DFT results

formula & symmetry & method & result \\
\hline
Tl3TaO4 & Imm2 & r2SCANh & cell volume V (Z = 2) 343.0 Å³; volume per atom 21.44 Å³ \\
In3TeBr7 & Cm & r2SCAN+rVV10 & cell volume V 689.3 Å³; number of atoms in the cell 22 \\
TiNi4Au & F-43m & r²SCAN & cell volume V 293.3 Å³; number of atoms in the cell 24 \\
CoPt2Ni3Si6 & P4mm & PBEsol & cell volume V 148.8 Å³; number of formula units Z 1 \\
Sr3S2Se & P-3m1 & PBEsol & cell volume V 166.3 Å³; number of atoms in the cell 6; volume per atom 27.72 Å³ \\
Ti2CdC MAX phase & - & PBEsol & cell volume V (Z = 2) 116.3 Å³ \\
GdPt3 & P63/mmc & r²SCAN & cell volume V 281.4 Å³; number of atoms in the cell 16 \\
LiRuPb2 & Fm-3m & MS2 & cell volume V (Z = 4) 300.5 Å³ \\